Calculated properties

When triclinic AuZnF5 (space group P-1) is calculated with r²SCAN, the stiffness matrix element C45 is -19.2 GPa, the stiffness matrix element C46 is -0.9 GPa and the stiffness matrix element C56 is 4.7 GPa. When monoclinic HgP2 (space group P2_1/c) is calculated with r²SCAN, the stiffness matrix element C11 is 102 GPa, the stiffness matrix element C12 is 52.4 GPa, the stiffness matrix element C13 is 44.9 GPa, the stiffness matrix element C22 is 101 GPa, the stiffness matrix element C23 is 25.4 GPa and the stiffness matrix element C33 is 104 GPa. We ran r2SCAN+rVV10 on rhombohedral PtPd3Ba8 (space group R-3m) and found that its stiffness matrix element C11 is 31.7 GPa, its stiffness matrix element C12 is 11.9 GPa, its stiffness matrix element C13 is 8.9 GPa, its stiffness matrix element C33 is 15.3 GPa, its stiffness matrix element C44 is 4.6 GPa and its stiffness matrix element C14 is 1.6 GPa. We ran r²SCAN on trigonal V10Si6N (space group P-31m) and found that its stiffness matrix element C11 is 412 GPa, its stiffness matrix element C12 is 133 GPa, its stiffness matrix element C13 is 111 GPa, its stiffness matrix element C33 is 393 GPa, its stiffness matrix element C44 is 142 GPa and its stiffness matrix element C15 is 8.9 GPa. When Ta3CSe3 (space group R-3) is calculated with r2SCAN+rVV10, the stiffness matrix element C15 is 4.8 GPa. When cubic Rh2MnHf (space group Fm-3m) is calculated with r²SCAN, the stiffness matrix element C11 is 259 GPa, the stiffness matrix element C12 is 153 GPa and the stiffness matrix element C44 is 95.3 GPa. When Sc8Co2In (space group Imm2) is calculated with r²SCAN, the stiffness matrix element C44 is 32.3 GPa, the stiffness matrix element C55 is 44.1 GPa and the stiffness matrix element C66 is 44.2 GPa. We ran r²SCAN on orthorhombic nickel monoboride (space group Pnma) and found that its stiffness matrix element C11 is 380 GPa, its stiffness matrix element C12 is 207 GPa, its stiffness matrix element C13 is 203 GPa, its stiffness matrix element C22 is 437 GPa, its stiffness matrix element C23 is 182 GPa and its stiffness matrix element C33 is 479 GPa. When triclinic Ir3MgLa5O16 (space group P-1) is calculated with r²SCAN, the stiffness matrix element C11 is 240 GPa, the stiffness matrix element C12 is 116 GPa, the stiffness matrix element C13 is 112 GPa, the stiffness matrix element C22 is 241 GPa, the stiffness matrix element C23 is 111 GPa and the stiffness matrix element C33 is 217 GPa. When monoclinic ScCuS2 (space group P2/m) is calculated with r²SCAN, the stiffness matrix element C44 is 49.9 GPa, the stiffness matrix element C55 is 35.5 GPa, the stiffness matrix element C66 is 31.3 GPa, the stiffness matrix element C15 is 11.5 GPa, the stiffness matrix element C25 is 15.2 GPa and the stiffness matrix element C35 is 1.4 GPa. We ran r²SCAN on hexagonal Cu3Ni2La (space group P6/mmm) and found that its stiffness matrix element C11 is 186 GPa, its stiffness matrix element C12 is 93.8 GPa, its stiffness matrix element C13 is 87.5 GPa, its stiffness matrix element C33 is 227 GPa and its stiffness matrix element C44 is 56.9 GPa. We ran r²SCAN on Ca2Pd3O8 (space group C2/m) and found that its stiffness matrix element C46 is -2.8 GPa.